First-principles data

Crystal, Space group, Functional, Result
NaHF2, P63/mmc, rev-vdW-DF2, conventional cell volume 114.5 Å³; number of atoms in the cell 8
Ga2GeS, I-42d, r2SCAN+rVV10, volume of the conventional unit cell 348.8 Å³; number of formula units Z 4
Nb2SiSTe, P3m1, r2SCAN+D3(BJ), unit-cell volume (5 atoms) 103.5 Å³
BiPO4, Cmcm, HSE06, volume of the unit cell 324.6 Å³; number of atoms in the cell 24
Ti3GeO8, Amm2, r2SCANh, cell volume 241.4 Å³; number of formula units Z 2; volume per atom 10.06 Å³
Ga2NSb, P3m1, PBEsol, cell volume (12 atoms) 214.9 Å³
Cr2WHfN4, P3m1, SevenNet-l3i5 (machine-learned potential), conventional cell volume 156.9 Å³; number of formula units Z 2
Zr2O, P-3m1, LDA, volume of the unit cell (Z = 1) 46.13 Å³